Calculated properties

ThSb (Fm-3m) was studied in isotropic Eliashberg theory in PBEsol, where its Tc (isotropic Migdal–Eliashberg) equals 0.0 K.

Within r2SCAN, beta-MnB is found to have a ΔHf of -0.47 eV per atom. In the lab, it shows a formation enthalpy of -75.3 kJ/mol (298 K).

Within PBEsol, tetragonal InScYN3 (I4mm, #107) is found to have a bulk elastic modulus of 178 GPa.

Within Quantum ESPRESSO (PBE, unrelaxed), PtAl2 (C1) under conditions of aluminum richness 1 is found to have a {100} area fraction of 18.1 % and an average work function of 4.22 eV.